DFT results

When Y3InO6 [R-3] is calculated with r2SCAN meta-GGA, the maximum polar LO phonon wavenumber is 628 cm⁻¹.
We ran r2SCAN meta-GGA on Ca2MgSi2O7 [P2_1/c] and found that its maximum polar LO phonon wavenumber is 1064 cm⁻¹.
When Li2SeO4·H2O [P2_1] is calculated with r2SCAN meta-GGA, the maximum polar LO phonon wavenumber is 3654 cm⁻¹.
When TiSnO4 [I4_1md] is calculated with r2SCAN meta-GGA, the maximum polar LO phonon wavenumber is 771 cm⁻¹.
When cavoite (CaV3O7) is calculated with PBEsol+U, the maximum polar LO phonon wavenumber is 1059 cm⁻¹.